Calculated properties

SrCa2CuFe2O7 (space group P4/mmm) / r2SCAN+U / volume 12.1 Å³ per atom
orthorhombic AgMgSnSe$_4$ (space group Imma) / r2SCAN+rVV10 / volume 23.8 Å³ per atom
CuAlSe$_{1.25}$S$_{0.75}$ (space group I$\bar{4}$2d), random solid solution / r²SCAN / volume 20.3 Å³ per atom
tetragonal Cu$_2$S (space group P4$_3$2$_1$2), at a temperature of 300 K / r²SCAN / cubic forces at classical thermal displacements percent of harmonic 30 / four phonon percent of heat carrying phonons scattering 17 / tunnelling percent of conductivity 21